Calculated properties

We ran r²SCAN on a neutral nitrogen vacancy in triclinic ZnIn6Al2SnN10 in P1, triclinic (N-rich chemical potentials) and found that its formation energy is 0.76 eV.